Calculated properties

[r²SCAN+U] Mg3VO4 (space group P2/c): calculated band gap = 2.68 eV
[r²SCAN] KMgP (space group P4/nmm, #129): calculated band gap = 2.30 eV
[r²SCAN+U] Sr3LuCrO6 (space group R-3c, #167): calculated band gap = 3.49 eV
[HSE06] SrTa2O6 (space group P-31m, #162): calculated band gap = 6.04 eV; vs experimental value: SrTa2O6 (orthorhombic, Pnma): band gap = 4.4 eV
[HSE06+D3] C10H12N4O5Te (space group P1, #1): calculated band gap = 3.79 eV
[HSE06] ordered Mg1.5Zn0.5ScAu (space group P-4m2, #115): calculated band gap = 0.00 eV
[HSE06] FeTa2TeS5 (space group Cm, #8): calculated band gap = 0.00 eV
[LDA] NbRuRhPt (space group Pmmm, #47), at the lattice parameters of MoRuRhPt: calculated band gap = 0.00 eV
[B3LYP] CoF2 (space group P42/mnm): calculated band gap = 4.76 eV
[r²SCAN] SnIrF6 (space group R-3): calculated band gap = 0.00 eV
[r²SCAN] Rb2CuVO4 (space group C2/c, #15): calculated band gap = 2.36 eV
[HSE06] Si7C (space group Pmm2, #25): calculated band gap = 0.00 eV
[HISS] ordered Co3Al1.5Ga2.5 (space group Pm, #6): calculated band gap = 0.00 eV
[HSE06] double perovskite NaLa2TaO6: calculated band gap = 5.70 eV
[r²SCAN+rVV10] La4GeAsTe2 (space group P2/m): calculated band gap = 0.00 eV
[HSE06] RbCu2BrCl2 (space group P21/m): calculated band gap = 3.27 eV